First-principles data

| Compound | Space group | Functional | ε$_2$ at 0.5 eV excluding the intraband (Drude) term | ε$_2$ at 0.75 eV excluding the intraband (Drude) term | ε$_2$ at 1 eV excluding the intraband (Drude) term | ε$_2$ at 1.25 eV excluding the intraband (Drude) term | ε$_2$ at 1.5 eV excluding the intraband (Drude) term | ε$_2$ at 2 eV excluding the intraband (Drude) term |
|---|---|---|---|---|---|---|---|---|
| InHfS$_2$ | R3m, No. 160 | DFT-r2SCAN | 17 | 28 | 24 | 9.6 | 3.2 | 1.2 |